DFT results

tetragonal AlIn4LiSe8 (P-42m) by r2SCAN+rVV10 -> magnetic moment 0.00 μB/formula unit
orthorhombic Fe14VZn (Cmmm) by r²SCAN -> net moment 33.53 μB/formula unit
TlCu3S2 (P21/c) by r²SCAN -> total magnetic moment 0.00 μB/formula unit
monoclinic Fe2O5Rb4 (C2/c) by r²SCAN -> magnetic moment per formula unit 0.00 μB
cubic AgCuDy2 (Fm-3m) by PBEsol (remark: 4f moments left out) -> net magnetic moment 0.00 μB per formula unit
PF3·2HF (P1) by r2SCAN+rVV10 -> total magnetic moment 0.00 μB/formula unit
hexagonal La3NaSn4Zn4 (P-6m2) by PBEsol -> net magnetic moment 0.00 μB per formula unit
MnRh5In4 (P4/mmm) by PBEsol -> total spin moment per formula unit 4.52 μB
tetragonal BeW2 (I4/mcm) by r²SCAN -> total spin moment 0.00 μB/formula unit
orthorhombic Cs2LiO4V (Cmc21) by PBE+U -> total magnetic moment 0.00 μB per formula unit
MgRh3Ge2 (Pnma) by r²SCAN -> net magnetic moment per f.u. 0.00 μB
SiO2 (P4122) by r²SCAN -> magnetic moment per formula unit 0.00 μB
monoclinic Ca3Cr4O12Y (Pm) by PBE+U (remark: another spin order may be lower) -> net magnetic moment 9.0 μB/formula unit
trigonal Cs3F9RbZn2 (P-3m1) by r²SCAN -> net moment 1.00 μB/formula unit
BaZnSbF (P4/nmm) by r2SCAN+rVV10 -> magnetic moment per formula unit 0.00 μB
tetragonal N2VZr (P4/mmm) by revPBE (remark: another spin order may be lower) -> magnetic moment per formula unit 1.20 μB
tetragonal Nb2Pd3 (I4/mmm) by r²SCAN -> magnetic moment 0.00 μB per formula unit
monoclinic CrF2O (Cc) by r2SCAN+rVV10 (remark: the magnetic order is undecided) -> total spin moment per formula unit 0.00 μB
Cr2FeCoO6 (R3) by PBEsol (remark: another spin order may be lower) -> magnetic moment per formula unit 10.51 μB
CoZr6Br15 (Im-3m) by r2SCAN+rVV10 -> net magnetic moment 0.00 μB per formula unit
CaY2H4O2 (I4/mmm) by r²SCAN -> magnetic moment 0.00 μB per formula unit
orthorhombic BeC2Nb4 (Cmcm) by r²SCAN -> net moment 0.00 μB/formula unit
tetragonal BaCa3Ge10H6La6Mg6Sc4 (P4mm) by r²SCAN -> magnetic moment 0.00 μB per formula unit
monoclinic Mg3Rh2Y4 (P2/m) by r2SCAN+rVV10 -> total spin moment 0.00 μB/formula unit